Simulation summary

1. LaZnAsO in R-3m: r²SCAN S_vib at 50 K 12.4 J/(mol K), S_vib at 100 K 41.6 J/(mol K), S_vib at 200 K 91.6 J/(mol K), S_vib at 298 K 126.8 J/(mol K), S_vib at 600 K 193.2 J/(mol K), S_vib at 1000 K 243.6 J/(mol K)
2. amorphous Ge12Sn11Te39Se38: r²SCAN+rVV10 (remark: a learned potential made the glass) vibrational entropy at 300 K 5.52 k_B per atom, zero-point energy per atom 21.9 meV per atom
3. Au4InSi in P-1: r²SCAN energy above the convex hull 7 meV per atom, atomisation energy per atom 3.56 eV atom⁻¹, DOS(EF) 0.27 per eV per atom, unrenormalised electronic heat capacity coefficient 3.84 mJ/(mol K²), density ρ 13.13 g/cm^3, formation energy per atom including spin-orbit coupling -0.108 eV atom⁻¹
4. U2ZrS5 (uranium zirconium sulfide) in Pnma: r²SCAN S_vib at 50 K 28.0 J/(mol K), S_vib at 100 K 84.0 J/(mol K), S_vib at 200 K 182.4 J/(mol K), S_vib at 298 K 252.8 J/(mol K), S_vib at 600 K 386.4 J/(mol K), S_vib at 1000 K 487.2 J/(mol K)
5. intermetallic La6MnBi2 in P-62m: r²SCAN+rVV10 energy above the convex hull 24 meV per atom, atomisation energy per atom 4.37 eV atom⁻¹, DOS(EF) 0.66 per eV per atom, unrenormalised electronic heat capacity coefficient 14.04 mJ/(mol K²), density ρ 7.13 g/cm^3, formation energy per atom including spin-orbit coupling -0.587 eV atom⁻¹
6. RuAl6Si2 (ruthenium aluminum silicide) in P-62m, (10-10) slab, 11.7 Å slab: PBEsol+DMFT coefficient of the T-linear term in the electronic heat capacity 4.806 mJ/(mol K²)
7. Hf2C (hafnium carbide) in Fd-3m: r²SCAN energy above the convex hull 8 meV per atom, atomisation energy per atom 7.55 eV atom⁻¹, DOS(EF) 0.32 per eV per atom, unrenormalised electronic heat capacity coefficient 2.28 mJ/(mol K²), density ρ 12.41 g/cm^3, formation energy per atom including spin-orbit coupling -0.768 eV atom⁻¹
8. intermetallic VWFe4 in F-43m: PBEsol+DMFT coefficient of the T-linear term in the electronic heat capacity 64.44 mJ/(mol K²)
9. TiNb4C4 (titanium niobium carbide) in C2/m: r²SCAN, harmonic, at constant volume r2SCAN harmonic phonon heat capacity at 298 K 162.9 J/(mol K)
10. a-Sn–Ga–O (25.2 at.% Sn, 9.8 at.% Ga and 65 at.% O): r²SCAN+rVV10 (remark: a learned potential made the glass) vibrational entropy at 300 K 2.32 k_B per atom, zero-point energy per atom 69.7 meV per atom
11. intermetallic Mn8CoNiPt6 in Ama2: a learned potential, harmonic, at constant volume, on a structure that the potential relaxed and DFT didn't harmonic phonon heat capacity at 298 K calculated with a machine-learned potential 376 J/(mol K)
12. LaScP (lanthanum scandium phosphide) in P4/nmm: r²SCAN energy above the convex hull 41 meV per atom, atomisation energy per atom 4.96 eV atom⁻¹, DOS(EF) 0.40 per eV per atom, unrenormalised electronic heat capacity coefficient 2.85 mJ/(mol K²), density ρ 5.01 g/cm^3
13. intermetallic LaPd2Al2 in I4/mmm: r²SCAN energy above the convex hull 58 meV per atom, atomisation energy per atom 4.69 eV atom⁻¹, DOS(EF) 0.69 per eV per atom, unrenormalised electronic heat capacity coefficient 8.10 mJ/(mol K²), density ρ 6.73 g/cm^3
14. Ta7B4C4 in Immm: r²SCAN energy above the convex hull 0.0 meV per atom, atomisation energy per atom 8.16 eV atom⁻¹, DOS(EF) 0.17 per eV per atom, unrenormalised electronic heat capacity coefficient 6.0 mJ/(mol K²), density ρ 13.96 g/cm^3, formation energy per atom including spin-orbit coupling -0.764 eV atom⁻¹
15. SrRhO3 in Cmcm: r²SCAN energy above the convex hull 0.0 meV per atom, atomisation energy per atom 5.00 eV atom⁻¹, DOS(EF) 0.27 per eV per atom, unrenormalised electronic heat capacity coefficient 3.25 mJ/(mol K²), density ρ 6.55 g/cm^3
16. intermetallic ScNi in Pm-3m: r²SCAN, harmonic, at constant volume r2SCAN harmonic phonon heat capacity at 298 K 47.2 J/(mol K)